According to r²SCAN, Y2Cu2O5 (space group Pnma) has a total spin moment of 0.00 μB/formula unit. According to PBE+U, NiMnAc₂O₆ (space group Fm3̄m, cubic) has a total spin moment of 5.0 μB/formula unit. At the r2SCANh level, Sr7MgNb16O32 (space group Cm) shows a total spin moment of 0.00 μB/formula unit. According to r²SCAN, Hg₇Te₆I₂ (space group Imm2, orthorhombic) has a total spin moment of 0.00 μB/formula unit. According to r2SCAN+rVV10, Bi₂Mg₄Al₈Te₁₃ (space group I4̄, tetragonal) has a total spin moment of 0.00 μB/formula unit. At the r²SCAN level, Ta4Ga2C (space group Pbam) shows a total spin moment of 0.00 μB/formula unit. At the r²SCAN level, RbCaRh4P4 (space group P4/mmm) shows a total spin moment of 0.00 μB/formula unit. At the r2SCAN+U level, FeGaF6 (space group R-3) shows a total spin moment of 0.00 μB/formula unit. According to HSE06+D3, ZB gallium arsenide has a total spin moment of 0.00 μB/formula unit. According to GGA-PBEsol, Fe₆Pd₈CoNi (space group Cmmm, orthorhombic) (remark: another spin order may be lower) has a total spin moment of 23.14 μB/formula unit. According to r²SCAN, iron dioxide (space group P4₂nm, tetragonal) has a total spin moment of 0.00 μB/formula unit. At the r2SCAN+rVV10 level, K₂TlBi₂ (space group Pnma, orthorhombic) shows a total spin moment of 0.00 μB/formula unit. At the r2SCAN+rVV10 level, KNi₂AlO₆ (space group Cmcm, orthorhombic) shows a total spin moment of 0.00 μB/formula unit. At the WC level, Fe2CoPd (space group R3m) (remark: another spin order may be lower) shows a total spin moment of 7.47 μB/formula unit. According to r2SCAN+rVV10, SnMo₃SiN₅ (space group P6̄2m, hexagonal) has a total spin moment of 0.00 μB/formula unit. At the r²SCAN level, BaSr₈ (space group I4/mmm, tetragonal) shows a total spin moment of 1.63 μB/formula unit.